DFT results

r²SCAN run on Li7PaSe6 (R3) finished: calculated min. direct gap = 1.97 eV, calculated band gap with SOC = 1.76 eV
HSE run on C8H14N4O4S2Zn (C2/c) finished: calculated min. direct gap = 3.82 eV, calculated band gap with SOC = 3.79 eV
HSE run on RbAmO2 (R-3m) finished: calculated min. direct gap = 2.18 eV
HSE run on Cs2LiTlF6 (Fm-3m) finished: calculated min. direct gap = 5.45 eV, calculated band gap with SOC = 5.43 eV
r²SCAN+rVV10 run on RbLi2AcSb2 (P-3m1) finished: calculated min. direct gap = 1.49 eV, calculated band gap with SOC = 0.93 eV
GW (G0W0 from r²SCAN) run on CaZrO3 (calcium zirconate) (Cmcm) finished: calculated min. direct gap = 5.88 eV, Z(VBM) = 0.77, quasiparticle residue at the bottom of the conduction band = 0.82, calculated band gap with SOC = 5.86 eV, calculated min. direct gap (incl. SOC) = 5.86 eV
HSE run on Ba2TaAs3 (Cmce) finished: calculated min. direct gap = 0.68 eV, calculated band gap with SOC = 0.57 eV, calculated min. direct gap (incl. SOC) = 0.68 eV
HSE run on Na2AmIO6 (R-3) finished: calculated min. direct gap = 2.72 eV